Calculated properties

compound & space group & functional & result \\
\hline
hexagonal NiSn intermetallic & P6$_{3}$/mmc & r²SCAN & volume of the conventional unit cell (Z = 2) 68.00 Å³ \\
rhombohedral In$_{3}$Ga$_{4}$Sb$_{7}$ (indium gallium antimonide) & R3m & PET-OMAD-S (machine-learned potential) & unit cell volume (hexagonal axes, Z = 3) 1307 Å³ \\
Nd3Ga3Ge2O10S3 & P-62c & HSE06 & conventional cell volume (Z = 2) 646.8 Å³ \\
Pb2S3 & Pnma & r²SCAN+rVV10 & volume of the unit cell (Z = 4) 487.4 Å³; volume per atom 24.37 Å³ \\